{"compound": "Ca2Sr2SiGe", "space_group": "P-4m2, no. 115", "system": "at p = 3 GPa", "method": "LDA", "volume [Å³/atom]": 29.5}
{"compound": "YSc2Pb4", "space_group": "Immm, no. 71", "method": "PBEsol", "volume [Å³/atom]": 26.9}
{"compound": "V5S8", "space_group": "C2/m, no. 12", "system": "biaxially strained by +1% in the (100) plane", "method": "PBEsol", "volume [Å³/atom]": 15.8}
{"compound": "K4GaBr5", "space_group": "I4, no. 79", "system": "biaxially strained by +2% in the (001) plane", "method": "PBEsol", "volume [Å³/atom]": 35.2}
{"compound": "Ca2Ni4CuGe3", "space_group": "P-4m2, no. 115", "method": "r²SCAN", "volume [Å³/atom]": 15.8}
{"compound": "HfCoGe", "space_group": "Pnma, no. 62", "system": "biaxially strained by +4.5% in the (010) plane", "method": "PET-OMat-S (machine-learned potential)", "volume [Å³/atom]": 15.8}
{"compound": "Zn3CdSeS2Te", "space_group": "Cm, no. 8", "method": "Stillinger-Weber (force field)", "volume [Å³/atom]": 24.1}
{"compound": "Fe2Al5Ge3", "space_group": "P3m1", "method": "r²SCAN", "volume [Å³/atom]": 16.8}